{"compound": "hexagonal Hf3Cu4SiGe", "space_group": "P-6", "method": "r²SCAN-L", "volume of the unit cell (Z = 1) [Å³]": 137.3, "volume per atom [Å³]": 15.26}
{"compound": "hexagonal Mn3Sn", "space_group": "P63/mmc", "method": "revPBE", "volume of the unit cell (8 atoms) [Å³]": 121.7}
{"compound": "Sc2MgAl2Si2", "space_group": "C2/m", "method": "DFT-PBE", "volume of the unit cell (Z = 2) [Å³]": 251.7, "volume per atom [Å³]": 17.98}
{"compound": "triclinic La2S6O21", "space_group": "P-1", "method": "DFT-r2SCAN", "volume of the unit cell [Å³]": 824.2, "number of atoms in the cell": 58}
{"compound": "zinc-blende cadmium telluride", "method": "DFT-r2SCAN", "volume of the unit cell (8 atoms) [Å³]": 282.1, "volume per atom [Å³]": 35.26}
{"compound": "Cu2ZrSeS2", "space_group": "Cm", "method": "PET-OMAD-S+D3(BJ) (machine-learned potential)", "volume of the unit cell (Z = 4) [Å³]": 427.0, "volume per atom [Å³]": 17.79}
{"compound": "Ca3Fe2Si3O12", "space_group": "Ia-3d", "method": "DFT (LDA)", "volume of the unit cell [Å³]": 1686, "number of atoms in the cell": 160}
{"compound": "TiIrCo2Si4", "space_group": "Pm", "method": "DFT-PBEsol", "volume of the unit cell (8 atoms) [Å³]": 98.96}
{"compound": "orthorhombic Na3TaNb2O9", "space_group": "Amm2", "method": "MACE-MPA-0 (machine-learned potential)", "volume of the unit cell [Å³]": 388.9, "number of formula units Z": 2}
{"compound": "cubic HeFeF3", "space_group": "Pm-3m", "method": "r²SCAN+U", "volume of the unit cell [Å³]": 57.70, "number of atoms in the cell": 5, "volume per atom [Å³]": 11.54}
{"compound": "CaMgZn2Se4", "space_group": "Pm", "method": "MACE-MPA-0 (machine-learned potential)", "volume of the unit cell [Å³]": 218.6, "number of atoms in the cell": 8}
{"compound": "monoclinic RhSbO4", "space_group": "P21/c", "method": "SevenNet-l3i5 (machine-learned potential)", "volume of the unit cell (12 atoms) [Å³]": 140.1}